Simulation summary

crystal  symmetry  system  functional  remark  result
HfDy<sub>2</sub>S<sub>5</sub>  Pnma  -  r2SCAN  -  bulk over shear modulus 1.84; longitudinal sound speed 4.86 km/s; transverse sound speed 2.73 km/s; mean sound speed 3.04 km/s; Debye temperature 332 K; minimum lattice thermal conductivity 0.78 W/(m K)
In<sub>16</sub>Fe<sub>3</sub>Sc<sub>4</sub>  P4/mmm  -  r2SCAN  -  volume 22 Å³/atom
CoAl (110) bonded to MgSiN<sub>2</sub> (010)  -  -  r2SCAN+rVV10  -  spacing 1.57 Å
Ti<sub>2</sub>GeO<sub>6</sub>  P-31m  neutral O vacancy, O-rich regime  r2SCAN  -  formation energy 4.2 eV
Au<sub>8</sub>Ag<sub>2</sub>Ta  Immm  -  r2SCAN  -  states at Fermi level with spin-orbit coupling 0.41 per eV per atom
Ca2YGaO  P4/mmm  -  r2SCAN  -  states at the Fermi level 0.084 per eV per atom
Sr4SiP4  P42/nmc  at 600 K  r2SCAN+rVV10  -  lattice thermal conductivity (a) 2.1 W/(m K); lattice thermal conductivity (b) 2.1 W/(m K); lattice thermal conductivity (c) 2.1 W/(m K)
WZnF<sub>6</sub>  P312  -  r2SCAN  doubtful: a missing or small moment may come from starting with too little spin, or none  density of states within about 0.2 eV of the Fermi level 1.686 states/eV per atom
FeOCl-type TiNBr  -  Ti self-interstitial  r2SCAN+rVV10 with HSE06 band edges  further charges may be stable  zero phonon line (hole capture at charge +3) 1.20 eV; relaxation energy (hole capture at charge +3) 0.55 eV; mean phonon energy (hole capture at charge +3) 50 meV; lower bound on the Huang Rhys factor (hole capture at charge +3) 11.0; emission peak if radiative (hole capture at charge +3) 0.65 eV
Zn<sub>2</sub>VO<sub>9</sub>P<sub>2</sub>  I4cm  P 2p3/2 core electrons  HSE06  -  binding energy from the valence band top 131.08 eV
C<sub>6</sub>H<sub>10</sub>N<sub>4</sub>O<sub>8</sub>S<sub>2</sub>Zn  P-1  -  r2SCAN with spin–orbit coupling  -  r2SCAN gap with the coupling 5.19 eV
Bi<sub>3</sub>Sr<sub>4</sub>  I-43d  -  r2SCAN+rVV10  -  elastic constant (C11) 66.0 GPa; elastic constant (C12) 16.6 GPa; elastic constant (C44) 12.4 GPa
epsilon-Sn<sub>2</sub>Au  -  -  r2SCAN  -  interband ε2 (3 eV) 15; interband ε2 (5 eV) 3.9
Sn<sub>7</sub>TiO<sub>16</sub>  Immm  p-type transport  HSE06 with spin–orbit coupling  -  highest power factor over relaxation time (300 K) 4.8 ×10¹⁰ W/(m K² s); highest power factor over relaxation time (600 K) 12 ×10¹⁰ W/(m K² s); highest power factor over relaxation time (900 K) 16 ×10¹⁰ W/(m K² s)
In<sub>3</sub>CoSc<sub>8</sub>  P6<sub>3</sub>mc  -  r2SCAN  -  nearest neighbours (Sc–Co) 2.53 Å; nearest neighbours (Sc–In) 2.90 Å
BeSiAsP  Cc  P vacancy  r2SCAN with HSE06 band edges  -  emission width at 300 K (electron capture at charge +1) 0.29 eV
GaLa<sub>3</sub>OS<sub>5</sub> (001) surface  Pnma  S termination above GaS  r2SCAN  -  outer atoms move out from slab middle (S) -0.02 Å
Np<sub>3</sub>HgTl<sub>2</sub>O<sub>12</sub>  C2/m  -  r2SCAN  -  magnetic moment 0.1 μB/atom
BaSrNI  P-6m2  -  r2SCAN  -  density 5.162 g/cm³; mean distance to the nearest neighbour 2.937 Å; lattice constant a 4.104 Å; lattice constant c 16.13 Å; mean distance from the Ba site to its 3 nearest neighbours 2.789 Å
hexagonal Pm<sub>2</sub>O<sub>3</sub>  -  -  r2SCAN  -  rms displacement along one axis at 298 K (Pm) 0.071 Å; rms displacement along one axis at 298 K (O) 0.089 Å
La (0001) [P6<sub>3</sub>/mmc]/CaF<sub>2</sub> (111) [Fm-3m], lattice match 2  -  -  r2SCAN+rVV10  this method failed a lab check: work of separation  work of separation 0.636 J/m²
a-Fe–Si–B (74 at.% Fe, 10 at.% Si and 16 at.% B)  -  -  r2SCAN  a learned potential made the glass; this method failed its lab check  vibrational thermal conductivity at 300 K 0.94 W/(m K)
Sn<sub>2</sub>Pb<sub>3</sub>S<sub>2</sub>Te<sub>3</sub> (010) surface  Cm  8.7 Å thick layer  PBEsol  -  surface energy 0.3 J/m2
zinc-blende AlAs  F-43m  O on As's site next to interstitial H  r2SCAN  -  binding energy (positive if they attract) (O_As(+1) + H_i(+1) → O_As–H_i(+2)) 0.06 eV; binding energy (positive if they attract) (O_As(+1) + H_i(-1) → O_As–H_i(0)) 1.90 eV
BaP10  Cmc21  holes  HSE06 with spin–orbit coupling  -  highest power factor over relaxation time (300 K) 11 ×10¹⁰ W/(m K² s); highest power factor over relaxation time (600 K) 18 ×10¹⁰ W/(m K² s); highest power factor over relaxation time (900 K) 23 ×10¹⁰ W/(m K² s)
Sc<sub>2</sub>Ba<sub>3</sub>O<sub>5</sub>Se  P4/mmm  T = 600 K  r2SCAN  -  cubic forces at classical thermal displacements percent of harmonic 20; four phonon percent of heat carrying phonons scattering 18; tunnelling percent of conductivity 18
defect chalcopyrite Al<sub>2</sub>HgSe<sub>4</sub>  I-4  interstitial H atom  HSE06  -  transition level above valence band (+1/-1) 2.07 eV; transition level below conduction band (+1/-1) 0.34 eV
Bi<sub>2</sub>BaO<sub>4</sub>  C2/m  Ba-site K  r2SCAN+rVV10 with HSE06 band edges  further charges may be stable  transition level above valence band (0/-1) 0.74 eV; transition level below conduction band (0/-1) 2.98 eV
Y/CdZnTe<sub>2</sub> (110) metal-semiconductor junction  -  -  r2SCAN  -  interface energy -1.81 J/m²
SnK<sub>3</sub>As<sub>3</sub>  Cm  -  r2SCAN+rVV10  -  interband ε2 (3 eV) 9.1; interband ε2 (5 eV) 7.9
K<sub>2</sub>TeSe  Pnma  -  r2SCAN+rVV10  -  theoretical band gap 1.6 eV
RbKBi2S4  C2  -  r2SCAN+rVV10  -  energy above hull 61 meV/atom; cohesive energy 3.28 eV/atom; density 4.54 g/cm³; formation energy with spin-orbit coupling -0.814 eV/atom